First-principles data

Formula & Symmetry & Method & Result \\
\hline
Ca$_{3}$SbO & Pm$\bar{3}$m, cubic & r2SCAN+rVV10 & volume of the conventional unit cell 108.1 Å³; number of formula units Z 1; volume per atom 21.62 Å³ \\
SnGe$_{3}$C$_{4}$ & Amm2, orthorhombic & SOGGA11 & volume of the conventional unit cell 215.6 Å³; number of formula units Z 2 \\